Simulation summary

Formula, Theory, Remark, Result
Ag(001) on an antifluorite-structured Na2O(111) substrate, r2SCAN+rVV10, this method failed a lab check: a work of adhesion's change between two substrates, work of separation 0.51 J/m²; work of adhesion (at most twice the metal's surface energy) 0.51 J/m²; contact angle 127 degrees
cubic Rh(110)/cubic TiTc(110) interface, r2SCAN+rVV10, -, work of separation 5.08 J/m²; shortest distance across 2.41 Å; contact potential -0.0719 eV
hexagonal Dy(10-10)/HfO2(010) [Pbca] interface, r2SCAN+rVV10, this method failed a lab check: work of separation, work of separation 2.54 J/m²
Fm-3m PbTe(110) on Pna21 BeSiN2(010), r2SCAN+rVV10, -, work of separation 0.576 J/m²; shortest distance across 2.49 Å; interface dipole -0.873 eV